crystal; symmetry; case; method; remark; highest phonon wavenumber at q = 0 (without LO–TO splitting) [cm^-1]
Ca3Fe2TiO8; No. 4; -; r2SCAN+U; without LO-TO splitting; 775
Ca2CuRh3; No. 166; -; PET-OMat-S (machine-learned potential); without LO-TO splitting; 250
PtAs2; C2/c; -; PET-OMAD-S (machine-learned potential); without LO-TO splitting; 278
Cd2Zr3O8; No. 12; -; r²SCAN; without LO-TO splitting; 658
ZrMnP; No. 62; -; r²SCAN; without LO-TO splitting; 379
CaPdAl6; P4/mmm; -2.4% biaxial strain in the (001) plane; GGA-PBEsol; without LO-TO splitting; 402
Cs3K3Sb2; No. 166; -; MACE-MPA-0 (machine-learned potential); without LO-TO splitting; 158
HfTaIn4; No. 123; -; MACE-MPA-0 (machine-learned potential); without LO-TO splitting; 170
InGaF4; No. 15; -; r²SCAN; "has imaginary modes; without LO-TO splitting"; 553
SbO(AsO4); No. 19; -; r²SCAN; without LO-TO splitting; 955
InAl3N4; No. 8; -; r²SCAN; without LO-TO splitting; 743
InGa4P2As3; R3m; +2.4% biaxial strain in the (0001) plane, other dimensions held; MACE-MPA-0 (machine-learned potential); without LO-TO splitting; 334
SrGeTeO6; No. 149; -; GGA-PBEsol; without LO-TO splitting; 686
Bi2OSe2; Ibam; -; r²SCAN; "has imaginary modes; without LO-TO splitting"; 407
In2Al4N3As3; No. 156; in the Ga2Al4N3As3 lattice; PET-MAD-S 1.6 (machine-learned potential); without LO-TO splitting; 817
RbNa2Sc3Te6; Cm; -; PET-OMAD-S (machine-learned potential); without LO-TO splitting; 244